{"compound": "VMnRh6", "space_group": "P4/mmm", "method": "DFT-r2SCAN", "Mn quadrupolar coupling magnitude [MHz]": 0.998, "highest zero-field quadrupole resonance frequency of the Mn nuclei [MHz]": 0.299}
{"compound": "Cu2ZnSnS4 (copper zinc tin sulfide)", "space_group": "I-42m", "method": "DFT-r2SCAN", "Zn quadrupolar coupling magnitude [MHz]": 0.967, "highest zero-field quadrupole resonance frequency of the Zn nuclei [MHz]": 0.290, "tin electric field gradient (Vzz) [×10²¹ V/m²]": 1.45, "tin electric field gradient (EFG) asymmetry parameter": 0.00, "sulfur electric field gradient (Vzz) [×10²¹ V/m²]": 10.7, "sulfur electric field gradient (EFG) asymmetry parameter": 0.39}